Simulation summary

We ran HSE06+D3 on C4H10Se [P1] and found that its unit cell volume (30 atoms) is 291.5 Å³.
When Cr4CP3 [C2] is calculated with GGA-PBEsol, the unit cell volume is 343.0 Å³, the number of formula units Z is 4 and the volume per atom is 10.72 Å³.
We ran MACE-MPA-0 (machine-learned potential) on Cr3Nb2Zr3N8 [Pm] and found that its unit cell volume is 168.6 Å³ and its number of atoms in the cell is 16.
When AlWO4 [Cmmm] is calculated with HSE06, the unit cell volume is 118.1 Å³ and the number of atoms in the cell is 12.
We ran MACE-MPA-0 (machine-learned potential) on Pb2SSe [R-3m] and found that its unit cell volume (hexagonal axes) is 344.6 Å³ and its number of formula units Z is 3.
We ran r2SCAN+D3(BJ) on W4Se7S [R3m] and found that its unit cell volume (hexagonal axes) is 729.8 Å³, its number of atoms in the cell is 36 and its volume per atom is 20.27 Å³.
We ran GGA-PBEsol on CdCa5O6 [Cm] and found that its unit cell volume (24 atoms) is 381.1 Å³.
We ran HSE06 on CuTi2ZrN [P4/mmm] and found that its unit cell volume (Z = 1) is 72.70 Å³.
When Ca5P3 [P63/mcm] is calculated with r²SCAN, the unit cell volume is 395.7 Å³, the number of atoms in the cell is 16 and the volume per atom is 24.73 Å³.
When Mn2SrAs2 [P-3m1] is calculated with r2SCAN+rVV10, the unit cell volume is 114.4 Å³, the number of formula units Z is 1 and the volume per atom is 22.88 Å³.
We ran r2SCANh on TiBaOF4 [Cc] and found that its unit cell volume is 414.1 Å³ and its number of formula units Z is 4.
When Sn5S3Se2 [R-3m] is calculated with GGA-PBEsol, the unit cell volume (hexagonal axes) is 740.5 Å³ and the number of formula units Z is 3.
We ran LDA on MnTiSr2O6 [Fm-3m] and found that its unit cell volume (Z = 4) is 437.6 Å³ and its volume per atom is 10.94 Å³.
We ran r²SCAN on PbGa2 [P-3m1] and found that its unit cell volume is 70.94 Å³, its number of formula units Z is 1 and its volume per atom is 23.65 Å³.
We ran r2SCAN+rVV10 on MgSn3As2Br2 [P-3m1] and found that its unit cell volume (Z = 1) is 225.4 Å³.
When CaBaB4F16 [C2/m] is calculated with r2SCAN+rVV10, the unit cell volume is 502.4 Å³ and the number of formula units Z is 2.
When CdHgS2 [I-42d] is calculated with r2SCAN+rVV10, the unit cell volume is 405.0 Å³ and the number of formula units Z is 4.
When Sb2OTe2 [C2/m] is calculated with PBE+D3(BJ), the unit cell volume (Z = 4) is 525.7 Å³.
We ran WC on Cd2Hg2S3Se [P3m1] and found that its unit cell volume (8 atoms) is 208.0 Å³.
We ran r²SCAN on Be2PN3 [Cmc21] and found that its unit cell volume is 187.0 Å³ and its number of atoms in the cell is 24.
We ran CHGNet 0.3.0 (machine-learned potential) on L11 CuNi [R-3m] and found that its unit cell volume (hexagonal axes, 6 atoms) is 67.20 Å³.
We ran r²SCAN on Au2Pd [I4/mmm] and found that its unit cell volume (Z = 2) is 99.66 Å³.
We ran GGA-PBEsol on B2PN [P-4m2] and found that its unit cell volume is 34.44 Å³, its number of atoms in the cell is 4 and its volume per atom is 8.610 Å³.
We ran GGA-PBEsol on Co2FeCrN4 [Cm] and found that its unit cell volume is 149.8 Å³ and its number of formula units Z is 2.